First-principles data

NiAuSn₆ [R-3, No. 148]
functional: PET-OMat-S (machine-learned potential)
unit-cell volume (hexagonal axes, Z = 3): 589.1 Å³

NaCa₅Fe₄O₁₀ [C2, No. 5]
functional: r2SCAN+U
unit-cell volume (Z = 2): 478.4 Å³

ZnPd₂AuO₆ [Cmmm, No. 65]
functional: r²SCAN
unit-cell volume (Z = 2): 228.2 Å³

RbTaN₂ [R-3m, No. 166]
functional: SevenNet-0 (machine-learned potential)
unit-cell volume (hexagonal axes, 12 atoms): 179.5 Å³

gadolinium monoarsenide [Fm-3m, No. 225]
functional: revPBE
unit-cell volume (8 atoms): 209.1 Å³
volume per atom: 26.14 Å³

Li₂ZnMo₂O₈ [R3, No. 146]
functional: r²SCAN
unit-cell volume (hexagonal axes): 1763 Å³
number of formula units Z: 9

NiTi2S4 [C2/m]
functional: r²SCAN
unit-cell volume (14 atoms): 227.9 Å³
volume per atom: 16.28 Å³

BiMgSbO₆ [P4₂nm, No. 102]
functional: r2SCAN+rVV10
unit-cell volume (18 atoms): 213.5 Å³